Calculated properties

compound, space group, theory, remark, result
Rb3La3UTe8, R-3m, r2SCAN+rVV10, -, E_above_hull 39 meV/atom; cohesive energy per atom 4.31 eV per atom; density 5.04 g cm⁻³; SOC-corrected formation energy -1.562 eV per atom
In2PaBr4Cl2, "C2/m, No. 12", r2SCAN+rVV10, -, E_above_hull 22 meV/atom; cohesive energy per atom 3.72 eV per atom; density 4.75 g cm⁻³; SOC-corrected formation energy -1.415 eV per atom
Mg14AlCrO16, "Pmmm, No. 47", r2SCAN+U, -, E_above_hull 114 meV/atom; density 3.71 g cm⁻³
BaCoPuO6, "P-31c, No. 163", r2SCAN+U, -, E_above_hull 91 meV/atom; density 6.57 g cm⁻³; SOC-corrected formation energy -2.404 eV per atom
KLiSnS2, "C2/m, No. 12", r2SCAN+rVV10, -, E_above_hull 34 meV/atom; cohesive energy per atom 3.52 eV per atom; density 2.95 g cm⁻³; SOC-corrected formation energy -1.089 eV per atom
AgCu2PuCl8, P-1, r2SCAN+U+rVV10, -, E_above_hull 59 meV/atom; density 4.33 g cm⁻³; SOC-corrected formation energy -1.239 eV per atom
Rb6TeI2Br2, "C2/m, No. 12", r2SCAN+rVV10, -, E_above_hull 72 meV/atom; cohesive energy per atom 2.81 eV per atom; density 3.13 g cm⁻³; SOC-corrected formation energy -1.591 eV per atom
Rb3K3FeBr8, "C2/m, No. 12", r2SCAN+U+rVV10, -, E_above_hull 39 meV/atom; density 3.11 g cm⁻³
Cs2HgPu3O12, C2/m, r²SCAN, -, E_above_hull 46 meV/atom; cohesive energy per atom 4.74 eV per atom; density 7.08 g cm⁻³; SOC-corrected formation energy -2.297 eV per atom
Sn2(SO4)3, "R-3, No. 148", r²SCAN, -, E_above_hull 17 meV/atom; cohesive energy per atom 4.36 eV per atom; density 3.41 g cm⁻³; SOC-corrected formation energy -1.450 eV per atom
NdGeBO5, P21/c, r²SCAN, 4f levels left out, E_above_hull 2 meV/atom; density 5.37 g cm⁻³
Sn2O(CN2), "Pccn, No. 56", r²SCAN, -, E_above_hull 78 meV/atom; cohesive energy per atom 4.82 eV per atom; density 4.75 g cm⁻³; SOC-corrected formation energy -0.386 eV per atom